Calculated properties

r2SCAN with HSE06 band edges predicts that F on O's site in Ba8In8O19 [Cm] (site 4b at 0.28 0.39 0.22, in the growth that favours it most) (remark: further charges may be stable) has a formation energy (charge +1, Fermi level at VBM) of -0.97 eV and a formation energy (charge -1, Fermi level at VBM) of 3.33 eV. r2SCAN with HSE06 band edges predicts that F on O's site in breyite (CaSiO3) [P-1] (site 2i at 0.45 0.69 0.86, in the growth that favours it most) has a formation energy (charge +1, Fermi level at VBM) of -1.98 eV, a formation energy (charge 0, Fermi level at VBM) of 3.32 eV and a formation energy (charge -1, Fermi level at VBM) of 6.79 eV. r2SCAN with HSE06 band edges predicts that H_i in tetragonal yttrium(III) phosphate (in the growth that favours it most) has a formation energy (charge +1, Fermi level at VBM) of -1.75 eV, a formation energy (charge 0, Fermi level at VBM) of 3.68 eV and a formation energy (charge -1, Fermi level at VBM) of 7.80 eV. r2SCAN+rVV10 with HSE06 band edges predicts that N on O's site in L-SbOF [Pnma] (in the growth that favours it most) has a formation energy (charge +3, Fermi level at VBM) of 2.61 eV, a formation energy (charge +2, Fermi level at VBM) of 2.98 eV, a formation energy (charge +1, Fermi level at VBM) of 2.88 eV, a formation energy (charge 0, Fermi level at VBM) of 3.02 eV and a formation energy (charge -1, Fermi level at VBM) of 4.14 eV. r2SCAN with HSE06 band edges gives N on O's site in Sr3InRhO6 [R-3c] (in the growth that favours it most) a formation energy (charge +1, Fermi level at VBM) of 3.79 eV, a formation energy (charge 0, Fermi level at VBM) of 2.88 eV and a formation energy (charge -1, Fermi level at VBM) of 4.63 eV. r2SCAN with HSE06 band edges predicts that In on Au's site in AuInS [P21/c] (in the growth that favours it most) has a formation energy (charge +2, Fermi level at VBM) of -0.30 eV, a formation energy (charge +1, Fermi level at VBM) of 0.62 eV, a formation energy (charge 0, Fermi level at VBM) of 1.61 eV, a formation energy (charge -1, Fermi level at VBM) of 3.15 eV and a formation energy (charge -2, Fermi level at VBM) of 4.81 eV. r2SCAN+rVV10 with HSE06 band edges gives Br_i in tetragonal praseodymium oxide bromide [No. 129] (in the growth that favours it most) a formation energy (charge +1, Fermi level at VBM) of 2.98 eV, a formation energy (charge 0, Fermi level at VBM) of 4.84 eV and a formation energy (charge -1, Fermi level at VBM) of 6.98 eV. r2SCAN+rVV10 with HSE06 band edges gives Zr_Ge in alpha-germanium(II) telluride (in the growth that favours it most) (remark: further charges may be stable) a formation energy (charge +2, Fermi level at VBM) of 1.27 eV and a formation energy (charge +1, Fermi level at VBM) of 1.80 eV. r2SCAN with HSE06 band edges predicts that Pt_Al in wurtzite aluminium nitride [No. 186] (in the growth that favours it most) has a formation energy (charge -3, Fermi level at VBM) of 17.06 eV. r2SCAN with HSE06 band edges predicts that Si_Al in Ruddlesden-Popper SrLa2Al2O7 [No. 139] (in the growth that favours it most) (remark: further charges may be stable) has a formation energy (charge +1, Fermi level at VBM) of -2.06 eV and a formation energy (charge 0, Fermi level at VBM) of 2.29 eV. r2SCAN with HSE06 band edges gives Al_Zr in hexagonal K2ZrSi3O9 [No. 176] (in the growth that favours it most) (remark: further charges may be stable) a formation energy (charge +2, Fermi level at VBM) of 2.45 eV, a formation energy (charge 0, Fermi level at VBM) of 1.52 eV and a formation energy (charge -1, Fermi level at VBM) of 3.68 eV. r2SCAN+rVV10 with HSE06 band edges predicts that Cd_Mg in tetragonal Mg3CdTe4 [No. 115] (site 2f at 0.5 0.5 0.25, in the growth that favours it most) has a formation energy (charge +2, Fermi level at VBM) of 0.70 eV, a formation energy (charge 0, Fermi level at VBM) of 0.02 eV, a formation energy (charge -1, Fermi level at VBM) of 3.46 eV and a formation energy (charge -2, Fermi level at VBM) of 6.35 eV. r2SCAN+rVV10 with HSE06 band edges predicts that Tb on Cu's site in Cu2SiTe3 [Cc] (site 4a at 0 0.09 0, in the growth that favours it most) (remark: further charges may be stable) has a formation energy (charge +2, Fermi level at VBM) of 2.17 eV, a formation energy (charge +1, Fermi level at VBM) of 2.48 eV and a formation energy (charge 0, Fermi level at VBM) of 2.69 eV. r2SCAN with HSE06 band edges gives C_O in monoclinic lanthanum oxysulphate [No. 15] (site 8f at 0.09 0.37 0.79, in the growth that favours it most) (remark: further charges may be stable) a formation energy (charge +4, Fermi level at VBM) of -4.90 eV, a formation energy (charge +3, Fermi level at VBM) of -2.62 eV, a formation energy (charge +2, Fermi level at VBM) of -0.91 eV, a formation energy (charge +1, Fermi level at VBM) of 3.17 eV, a formation energy (charge 0, Fermi level at VBM) of 5.53 eV and a formation energy (charge -1, Fermi level at VBM) of 8.50 eV. r2SCAN with HSE06 band edges gives K_Ba in rhombohedral Ba2SrTeO6 [No. 148] (in the growth that favours it most) a formation energy (charge +1, Fermi level at VBM) of 1.02 eV, a formation energy (charge 0, Fermi level at VBM) of 0.95 eV and a formation energy (charge -1, Fermi level at VBM) of 1.97 eV. r2SCAN+rVV10 with HSE06 band edges gives N on Te's site in BiSbTe3 [P2/m] (site 2n at 0.28 0.5 0.36, in the growth that favours it most) a formation energy (charge +1, Fermi level at VBM) of 3.94 eV, a formation energy (charge 0, Fermi level at VBM) of 3.30 eV and a formation energy (charge -1, Fermi level at VBM) of 3.30 eV. r2SCAN+rVV10 with HSE06 band edges gives Tb on Ag's site in Ag2SnTeS2 [Imm2] (in the growth that favours it most) (remark: further charges may be stable) a formation energy (charge +2, Fermi level at VBM) of 0.71 eV. r2SCAN with HSE06 band edges gives Sr on Rb's site in Rb2Pt(CN)4 [Imma] (site 4e at 0 0.25 0.72, in equilibrium with the phases into which the crystal would decompose) (remark: further charges may be stable) a formation energy (charge +1, Fermi level at VBM) of -1.68 eV. r2SCAN+rVV10 with HSE06 band edges gives Cl_Se in monoclinic SbSe2 [No. 12] (site 4i at 0.35 0 0.4, in the growth that favours it most) (remark: further charges may be stable) a formation energy (charge +1, Fermi level at VBM) of -0.14 eV and a formation energy (charge -1, Fermi level at VBM) of 2.20 eV. r2SCAN+rVV10 with HSE06 band edges gives N_Se in tetragonal Ag2InGaSe4 [No. 82] (in the growth that favours it most) a formation energy (charge +1, Fermi level at VBM) of 3.86 eV, a formation energy (charge 0, Fermi level at VBM) of 3.15 eV and a formation energy (charge -1, Fermi level at VBM) of 3.50 eV. r2SCAN with HSE06 band edges predicts that S vacancy in MgIn2S4 [Fd-3m] (in the growth that favours it most) (remark: further charges may be stable) has a formation energy (charge +2, Fermi level at VBM) of -1.87 eV and a formation energy (charge 0, Fermi level at VBM) of 2.06 eV. r2SCAN+rVV10 with HSE06 band edges predicts that S on Cd's site in HgCd3S4 [P-43m] (in the growth that favours it most) (remark: further charges may be stable) has a formation energy (charge +4, Fermi level at VBM) of 1.81 eV, a formation energy (charge +3, Fermi level at VBM) of 1.22 eV, a formation energy (charge +2, Fermi level at VBM) of 1.02 eV, a formation energy (charge +1, Fermi level at VBM) of 1.21 eV, a formation energy (charge 0, Fermi level at VBM) of 1.99 eV and a formation energy (charge -1, Fermi level at VBM) of 3.50 eV. r2SCAN with HSE06 band edges gives Cu on Zn's site in wurtzite ZnO [P63mc] (in the growth that favours it most) a formation energy (charge 0, Fermi level at VBM) of 0.87 eV and a formation energy (charge -1, Fermi level at VBM) of 3.40 eV. r2SCAN with HSE06 band edges predicts that Ge_Sn in tetragonal Ta2FePtSn2 [No. 122] (in the growth that favours it most) has a formation energy (charge 0, Fermi level at VBM) of 0.64 eV.